DFT results

Task: estimate the PET-OMat-S (machine-learned potential) result for hexagonal As1 Na2 P1 Zn2 (P-6m2, hexagonal).
Answer: unit-cell volume 130.0 Å³ and number of atoms in the cell 6

Q: What does SevenNet-l3i5 (machine-learned potential) give for monoclinic Pb6 S1 Se5 (P2/m, monoclinic)?
A: The unit-cell volume is 354.9 Å³ and the number of atoms in the cell is 12.

Task: estimate the PET-OMat-S (machine-learned potential) result for hexagonal Cs1 S3 Ta1 (P63mc, hexagonal).
Answer: volume of the unit cell (Z = 2) 300.5 Å³

Task: estimate the r2SCAN+rVV10 result for monoclinic O14 Ta2 Ti3 W1 (P21/m, monoclinic).
Answer: unit cell volume (Z = 2) 492.4 Å³ and volume per atom 12.31 Å³

Q: What does r²SCAN give for Ag3NbSeTe3 (Ima2)?
A: The unit cell volume (Z = 4) is 1029 Å³ and the volume per atom is 32.17 Å³.

Q: What does r²SCAN give for LaIrAsF (P4/nmm)?
A: The volume of the unit cell is 142.6 Å³, the number of formula units Z is 2 and the volume per atom is 17.82 Å³.

Task: estimate the r²SCAN result for Mg3Al3C3N (P3m1).
Answer: cell volume V (10 atoms) 114.4 Å³ and volume per atom 11.44 Å³

Task: estimate the HSE06 result for trigonal Cd1 Pb1 Se4 Zn2 (P3m1, trigonal).
Answer: unit-cell volume (8 atoms) 224.7 Å³